First-principles data

formula, space group, theory, result
hexagonal InPdTb, P6̄2m, r2SCAN, "In 5p PDOS per atom integrated over occupied states 2.2; indium 5p band centre (filled states only, Fermi level at zero) -2.32 eV"
rhombohedral Cs₃S₈Sm₃Zr, R3̄m, r2SCAN+rVV10, electric field gradient (EFG) Vzz at cesium nuclei -15.7 ×10²¹ V/m²; EFG asymmetry parameter η at the Cs site 0.33; magnitude of CQ(Cs) 1.30 MHz; max. NQR freq. (Cs) 0.276 MHz; electric field gradient (EFG) Vzz at zirconium nuclei 1.11 ×10²¹ V/m²; EFG asymmetry parameter η at the Zr site 0.00